At the r2SCAN+rVV10 level, monoclinic TlSrPSe$_4$ [P2$_1$/m] shows an energy above hull of 6 meV/atom, a cohesive energy of 3.58 eV/atom, a density of 5.34 g/cm³ and a formation energy with spin-orbit coupling of -0.897 eV/atom.
At the PBEsol level, Hf3TiRh4As4 [P-43m] (remark: doubtful) shows a mean electronic relative permittivity of 17.92 and a long-wavelength refractive index (mean over directions) of 4.233.
According to r2SCAN, an interstitial O atom adjacent to a Ge-for-Si substitution in 4H-carborundum [P6$_3$mc] has a metastable transition level above valence band (-1/-2) of 1.21 eV.
At the r2SCAN level, rhombohedral MgFeF$_6$ [R$\bar{3}$] (remark: doubtful: two programs disagree under PBEsol) shows a volume of 12.1 Å³ per atom.
According to r2SCAN with spin–orbit coupling, conduction electrons in hexagonal Zn$_2$InGaO$_5$ [P6$_3$/mmc] has a Seebeck coefficient at 600 K (doping 1e+18 per cm³) of -397 μV/K and a Seebeck coefficient at 600 K (doping 1e+19 per cm³) of -211 μV/K.
According to r2SCAN, rhombohedral platinum monosilicide [R$\bar{3}$m] has a states at the Fermi level of 0.28 per eV per atom.
According to r2SCAN+rVV10, trigonal HfZr$_4$Se$_{10}$ [P$\bar{3}$m1] has a hole mass (harmonic mean over directions) of 0.532 m_e.
According to r2SCAN+rVV10, the (01$\bar{1}$1) facet of trigonal K$_3$V$_3$O$_8$ [P$\bar{3}$m1] (remark: may be polar) has a surface energy of 0.73 J/m².
According to r2SCAN, orthorhombic NbIrS$_4$ [Pmn2$_1$] has a r2SCAN gap without the coupling of 0.38 eV.
According to r2SCAN+rVV10, rhombohedral AlF$_3$(0001) deposited on monoclinic Nb$_2$O$_5$(100) has a shortest distance across of 1.85 Å.
At the r2SCAN shifted to the HSE06 gap level, orthorhombic Li$_2$PbCuF$_8$ [Cmmm] shows an onset of direct absorption at 1 per μm of 4.50 eV, a calculated onset above band gap of 0.96 eV, an onset of direct absorption at 10 per μm of 4.97 eV, a direct absorption at 589 nm of 0.00 per μm and an efficiency of an ideal solar cell 0.5 μm thick by direct absorption of 0.2 %.
According to r2SCAN+rVV10 shifted to the HSE06 gap, rhombohedral silver(I) cyanide [R3m] has a refractive index at long wavelengths of 1.91, an electronic permittivity of 3.66, a refractive index at 589 nm of 1.96, a birefringence at long wavelengths of 0.361, a birefringence at 589 nm of 0.377 and a Abbe number of 28. Experiment gives it a refractive index of 1.94 (at 589 nm, along c, 298 K).
At the r2SCAN+D4 level, orthorhombic Mg$_2$Zn$_3$Se$_4$Te [Imm2] shows an electron effective mass of 0.16 electron masses.
At the r2SCAN+U level, trigonal Mn$_3$Nb$_6$O$_{11}$ [P$\bar{3}$m1] (temperature: 600 K) shows a cubic forces at classical thermal displacements percent of harmonic of 19, a four phonon percent of heat carrying phonons scattering of 7 and a tunnelling percent of conductivity of 8.
According to r2SCAN+rVV10, Pb2PtBr8 [C2/m] has an electron effective mass of 1.30 electron masses.
According to r2SCAN, Ba4SrPt [Cmcm] has a states at Fermi level with spin-orbit coupling of 0.72 per eV per atom.
At the r2SCAN level, M-gadolinium orthotantalate shows an elongation of the equilibrium shape of 1.12, a flatness of the equilibrium shape of 1.44, a share of the equilibrium shape on its main form of face of 29 %, a mean surface energy of the equilibrium shape of 1.09 J/m², a formation energy of a 5 nm particle of -3.394 eV per atom and a sphericity of the equilibrium shape of 0.91.
According to PET-OMat-S (machine-learned potential), monoclinic Sr$_4$Ni$_8$GaSiGe$_2$ [Pm] has a bulk modulus of 61 GPa.
According to r2SCAN, tetragonal KTl$_2$LuF$_6$ [I4/m] has an electron effective mass of 0.56 electron masses.
According to r2SCAN, NbMo2Cr [F-43m] has an interband ε2 (0.5 eV) of 90, an interband ε2 (0.75 eV) of 46, an interband ε2 (1 eV) of 31, an interband ε2 (1.25 eV) of 41, an interband ε2 (1.5 eV) of 54 and an interband ε2 (2 eV) of 32.
According to r2SCAN, rhombohedral Ge$_8$Si$_7$C [R3m] has a calculated band gap of 0.00 eV.
According to MACE-MPA-0 (machine-learned potential), orthorhombic Ba$_3$ZnO$_4$ [Amm2] (remark: without LO-TO splitting) has a highest zone-center phonon of 443 cm⁻¹.
At the r2SCAN+rVV10 level, triclinic MoGe$_3$P$_5$ [P$\bar{1}$] shows a volume of 18.0 Å³ per atom.
According to r2SCAN, hexagonal SrLa$_2$Au$_6$ [P6/mmm] has a permittivity at 633 nm (ε1) of -5.5 and a permittivity at 633 nm (ε2) of 9.1.